DFT results

DFT (r2SCAN) predicts that Ag3Mg4Mo6O24 (P-1) has a partial DOS of Ag 4d states at EF per eV and Ag atom of 1.47, a partial DOS of Mo 4d states at EF per eV and Mo atom of 0.063 and a partial DOS of O 2p states at EF per eV and O atom of 0.14.

r2SCAN+rVV10 predicts that the VS2/1L-Bi2Se3 contact has an unrelaxed work of adhesion of 0.273 J m-2, a height of the monolayer above the substrate surface of 3.24 Å and a WF of the contact of 5.66 eV.

DD-r2SCANH predicts that InGa2AlP4 (P-42m, tetragonal) (+1% (001) biaxial strain) has a calculated direct band gap of 2.119 eV.

DFT (r2SCAN) gives SrRu2B2 (I4/mmm, tetragonal) a plasma energy ħω_p along a of 3.0 eV and a Drude plasma energy ħω_p in the c direction of 1.0 eV.

DFT (r2SCAN) predicts that PdPtAgSb (F-43m, cubic) has a NN Pd–Ag separation of 2.82 Å, a NN Pd–Sb separation of 2.82 Å and a NN Pt–Ag separation of 2.82 Å.

hybrid DFT (HSE06) gives the 2p3/2 core orbital of scandium in Sc2TeSe2 (Immm, orthorhombic) a core-electron binding energy (CEBE) measured from the VB top of 399.59 eV.

hybrid DFT (HSE06) gives EuY3(PO4)4 (Cm, monoclinic) a calculated energy band gap of 3.5 eV.

DFT (r2SCAN) predicts that Sr6Mg2In (Fmmm, orthorhombic) has a shear modulus of elasticity of 11.7 GPa, a Young's modulus of 28.7 GPa, a Poisson ratio of 0.23, a crystallographic density Dx of 3.00 g/cm^3, an incompressibility K of 17.7 GPa and an elastic anisotropy index Aᵁ of 0.77.